{"formula": "Ag3MnBr8", "sg": "C2/m", "xc": "r2SCAN+U+rVV10", "E_hull [meV per atom]": 18, "Fermi-level density of states [per eV per atom]": 0.46, "unrenormalised electronic heat capacity coefficient [mJ/(mol K²)]": 13.0, "density ρ [g/cm³]": 5.20}
{"formula": "Li4Cu3Cr3Sb2O16", "sg": "Cm", "xc": "r2SCAN+U", "E_hull [meV per atom]": 60, "Fermi-level density of states [per eV per atom]": 0.10, "unrenormalised electronic heat capacity coefficient [mJ/(mol K²)]": 6.7, "density ρ [g/cm³]": 5.16, "formation energy per atom including spin-orbit coupling [eV atom⁻¹]": -1.756}